We ran r²SCAN on Gd2WO6 in P212121 and found that its bulk modulus B is 142 GPa.

We ran PET-OMat-S (machine-learned potential) on WV3O8 in Immm and found that its bulk modulus B is 198 GPa.

We ran r²SCAN on FeCo₂B₃ in No. 62 and found that its bulk modulus B is 292 GPa.

We ran r2SCAN+rVV10 on C13H10N2O4 in P-1 and found that its bulk modulus B is 13 GPa.

When ZrTaMoSi6 in P2 is calculated with PET-OMAD-S (machine-learned potential), the bulk modulus B is 164 GPa.

We ran GGA-PBEsol on MnCo8 in I4/mmm and found that its bulk modulus B is 192 GPa.

We ran r2SCAN+rVV10 on Bi₃InSe₆ in No. 160 and found that its bulk modulus B is 34 GPa.

When Ag₂B₂SSe₃ in No. 5 is calculated with PET-MAD-S 1.6 (machine-learned potential), the bulk modulus B is 73 GPa.

We ran r²SCAN on La₂MgP₂ in No. 127 and found that its bulk modulus B is 70 GPa.

When Ag₄TeSe₂ in No. 1 is calculated with r²SCAN, the bulk modulus B is 40 GPa.

When Sr₆Bi₃P in No. 14 is calculated with r2SCAN+rVV10, the bulk modulus B is 30 GPa.

We ran r2SCAN+rVV10 on AlSe in No. 160 and found that its bulk modulus B is 31 GPa.

We ran r²SCAN on AgCrSnS3 in Cmcm and found that its bulk modulus B is 57 GPa.

We ran HSE06+D3(BJ) on Sn₂Pt₂S₆TeSe in No. 8 and found that its bulk modulus B is 50 GPa.

When Ca₃LaCr₂Ti₂O₁₂ in No. 1 is calculated with r2SCAN+U, the bulk modulus B is 190 GPa.

When Zr2Nb2C3N in R-3m is calculated with r²SCAN, the bulk modulus B is 277 GPa.

We ran r2SCAN+rVV10 on Sc₅GaTe₄ in No. 87 and found that its bulk modulus B is 67 GPa.

We ran MACE-MPA-0+D3(BJ) (machine-learned potential) on Ba₂SrIn₂AsP₃ in No. 8 and found that its bulk modulus B is 45 GPa.

When TiV₅Sn₂ in No. 115 is calculated with r²SCAN, the bulk modulus B is 117 GPa.

We ran r²SCAN on La₄PtCu₃ in No. 25 and found that its bulk modulus B is 58 GPa.

When KFeUS3 in Cmcm is calculated with r²SCAN, the bulk modulus B is 31 GPa.

When Hf3MnN in Cmcm is calculated with r²SCAN, the bulk modulus B is 136 GPa.

When AgNiF3 in Cmcm is calculated with r2SCAN+U, the bulk modulus B is 91 GPa.

We ran r²SCAN on BaCrN₃ in No. 11 and found that its bulk modulus B is 88 GPa.